| compound | symmetry | case | functional | result |
|---|---|---|---|---|
| AlGa2AsSb2 | P1, no. 1 | - | HSE12 | median of the energy distribution of optical transitions 4.397 eV |
| KBaAsS3 | P21/c | - | r2SCAN+rVV10 | V/N 28 Å³/atom |
| HgMg4S5 | C2/m, no. 12 | - | r2SCAN+rVV10 | density ρ 4.04 g cm⁻³; E_coh per atom 3.70 eV/atom |
| MgCdSeS | R3m | (11-20) surface, ending in MgCdSeS over MgCdSeS, from the bulk band edges | r2SCAN+rVV10 | surface ionization potential (IP) 5.9 eV |